At the DFT-PBE level, C$_{4}$SrZr (space group #12) shows a unit cell volume (Z = 2) of 173.1 Å³ and a volume per atom of 14.42 Å³.
According to WC, NTiW (space group #156) has a unit cell volume of 36.11 Å³ and a number of atoms in the cell of 3.
At the hybrid DFT (HSE06) level, CoIn (space group #221) (remark: doubtful) shows a unit cell volume of 34.99 Å³ and a number of formula units Z of 1.
At the PET-OMAD-S (machine-learned potential) level, Be3ZnS2Se2 (space group I4/mmm) shows a unit cell volume (Z = 2) of 231.4 Å³.
According to hybrid DFT (HSE06), NbO$_{4}$Tl (space group #13) has a unit cell volume (12 atoms) of 152.4 Å³ and a volume per atom of 12.70 Å³.
At the DFT-PBE level, β-AlLi (space group #227) shows a unit cell volume of 258.2 Å³ and a number of atoms in the cell of 16.
At the r2SCAN+rVV10 level, Cs$_{3}$CuK$_{2}$Sb$_{2}$ (space group #166) shows a unit cell volume (hexagonal axes) of 933.6 Å³, a number of formula units Z of 3 and a volume per atom of 38.90 Å³.
According to hybrid DFT (HSE06), AlNbO$_{6}$Pb$_{2}$ (space group #87) has a unit cell volume (20 atoms) of 239.9 Å³.
At the PET-MAD-S 1.6 (machine-learned potential) level, ordered Ba$_{0.8}$Sr$_{0.2}$Au (space group #123) shows a unit cell volume (10 atoms) of 307.1 Å³ and a volume per atom of 30.71 Å³.
According to DFT-PBE, W (space group #194) has a unit cell volume of 33.11 Å³ and a number of atoms in the cell of 2.
According to DFT (LDA), CP$_{4}$Zr$_{4}$ (space group #139) has a unit cell volume of 415.1 Å³ and a number of formula units Z of 2.
At the DFT (r2SCAN) level, PdTa$_{2}$ (space group #69) shows a unit cell volume (12 atoms) of 200.9 Å³.